DFT results

cubic Cd1 Se1 in No. 225 / r²SCAN (remark: has imaginary modes) / most imaginary phonon frequency: -48 cm-1
hexagonal H13 Li1 Mg4 Ru2 in No. 194 / r²SCAN (remark: has imaginary modes) / most imaginary phonon frequency: -175 cm-1 / highest phonon frequency: 2024 cm-1
tetragonal Ag3 F7 Mg2 in No. 139 / r²SCAN (remark: has imaginary modes) / most imaginary phonon frequency: -108 cm-1 / highest phonon frequency: 600 cm-1 / highest longitudinal phonon frequency at gamma: 600 cm-1
tetragonal F2 Mn1 in No. 137 / r2SCAN+U (remark: has imaginary modes) / most imaginary phonon frequency: -59 cm-1 / highest phonon frequency: 455 cm-1 / highest longitudinal phonon frequency at gamma: 455 cm-1